DFT results

crystal, symmetry, functional, relative increase in electrical resistivity with temperature at 300 K [% per K], electrical resistivity at 77 K [μΩ·cm], electrical resistivity ρ at 300 K of a 8 nm wire oriented along the most favourable of the three axes [μΩ·cm], current-weighted electron mean free path at 300 K [nm], Drude lifetime τD at T = 300 K [fs], electronic contribution to the thermal conductivity at 300 K (Wiedemann–Franz law) [W/m·K]
TaMoC, P4/nmm, r2SCAN, 0.39, 5.0, 43, 3.1, 4.0, 22
SrNb4O6, P4/mmm, r2SCAN, 0.42, 3.5, 40, 7.0, 13, 19
ScPt5Si, P4/mmm, r2SCAN, 0.36, 1.7, 23, 23, 25, 76
cubic Laves phase Ir2La, -, PBEsol with spin–orbit coupling, 0.35, 23, 150, 2.8, 8.3, 6.3
tetragonal CuHfGe, I4/mmm, r2SCAN, 0.36, 1.9, 29, 16, 22, 61
monoclinic MoAs2, C2/m, r2SCAN, 0.37, 8.2, 46, 4.7, 10, 12
orthorhombic ZnY4Te3, Cmmm, PBEsol with spin–orbit coupling, 0.35, 8.0, 57, 8.7, 18, 17
trigonal In2MgLa3, P-3m1, r2SCAN, 0.34, 31, 180, 3.8, 8.0, 5.3
Ti4AlCN2, P63/mmc, r2SCAN, 0.48, 4.7, 110, 3.2, 12, 7.6
orthorhombic GaRh2La2, Cmce, r2SCAN, 0.34, 36, 150, 1.3, 2.9, 4.6
monoclinic NbSe3, P2_1/m, PBEsol, 0.35, 46, 140, 2.9, 6.4, 2.9
hexagonal GaTi2N, P6_3/mmc, r2SCAN, 0.42, 2.1, 34, 7.7, 16, 33